Computed values

We ran DFT-r2SCAN on VFeCoGa in P42/mmc (remark: doubtful) and found that its total energy with respect to the F-43m-ordered phase is -18.52 meV per atom.